compound & symmetry & theory & result \\
\hline
Ni3RuB2 & C2/m, no. 12 & r2SCAN & ρλ product along the least favorable axis 20.3 ×10⁻¹⁶ Ω m² \\
Ni2Pt9Zn & P4/mmm, no. 123 & r2SCAN & ρλ product along the least favorable axis 13.0 ×10⁻¹⁶ Ω m² \\
RhZnGa & C2/m, no. 12 & r2SCAN & ρλ product along the least favorable axis 17.1 ×10⁻¹⁶ Ω m² \\
SrCaGa2 & Cmcm, no. 63 & r2SCAN & ρλ product along the least favorable axis 47.0 ×10⁻¹⁶ Ω m² \\
Fe2NbAl & P4/mmm & r2SCAN & ρλ product along the least favorable axis 24.6 ×10⁻¹⁶ Ω m² \\
Co6Ni5Ir & Cmmm, no. 65 & r2SCAN & ρλ product along the least favorable axis 9.51 ×10⁻¹⁶ Ω m²; transport spin polarisation 56 % \\
MgPd14Au & Amm2, no. 38 & r2SCAN & ρλ product along the least favorable axis 14.1 ×10⁻¹⁶ Ω m²; transport spin polarisation 13 % \\
Pd4PtCu3 & Pmma, no. 51 & r2SCAN & ρλ product along the least favorable axis 25.1 ×10⁻¹⁶ Ω m² \\
HfZr2Ni4Ge4 & Immm, no. 71 & r2SCAN & ρλ product along the least favorable axis 75.7 ×10⁻¹⁶ Ω m² \\
Mg2IrSi & P63/mmc, no. 194 & r2SCAN & ρλ product along the least favorable axis 438 ×10⁻¹⁶ Ω m² \\
Nb2Ru2Zn & Cmcm, no. 63 & r2SCAN & ρλ product along the least favorable axis 27.9 ×10⁻¹⁶ Ω m² \\
TiTa2Al2 & P4/mbm, no. 127 & r2SCAN & ρλ product along the least favorable axis 32.0 ×10⁻¹⁶ Ω m² \\
Ti3CoIr2 & Cmmm & r2SCAN & ρλ product along the least favorable axis 24.7 ×10⁻¹⁶ Ω m² \\
MnCu5 & Cmmm, no. 65 & r2SCAN & ρλ product along the least favorable axis 9.73 ×10⁻¹⁶ Ω m²; transport spin polarisation 43 % \\
Ta3VMo4 & P4/mmm, no. 123 & r2SCAN & ρλ product along the least favorable axis 9.20 ×10⁻¹⁶ Ω m² \\
La2CuSe & Cmcm, no. 63 & r2SCAN+rVV10 & ρλ product along the least favorable axis 41.0 ×10⁻¹⁶ Ω m² \\
SrAg8Te6 & R-3, no. 148 & r2SCAN+rVV10 & ρλ product along the least favorable axis 45.5 ×10⁻¹⁶ Ω m² \\
Ta4C3 & R3m & r2SCAN & ρλ product along the least favorable axis 60.0 ×10⁻¹⁶ Ω m² \\
GdRu2Ge2 & I4/mmm & r2SCAN & ρλ product along the least favorable axis 19.1 ×10⁻¹⁶ Ω m²; transport spin polarisation 21 % \\
Sr3Cu6Ga5 & Immm, no. 71 & r2SCAN & ρλ product along the least favorable axis 22.1 ×10⁻¹⁶ Ω m² \\
YMgAg6 & C2/m & r2SCAN & ρλ product along the least favorable axis 16.5 ×10⁻¹⁶ Ω m² \\
NiGeAs & Pmn21, no. 31 & r2SCAN & ρλ product along the least favorable axis 59.3 ×10⁻¹⁶ Ω m² \\
Sc12GaAl3 & P4/mmm & r2SCAN & ρλ product along the least favorable axis 23.5 ×10⁻¹⁶ Ω m²; transport spin polarisation 18 % \\
Zn2In2Ga3 & C2/m, no. 12 & r2SCAN & ρλ product along the least favorable axis 11.0 ×10⁻¹⁶ Ω m² \\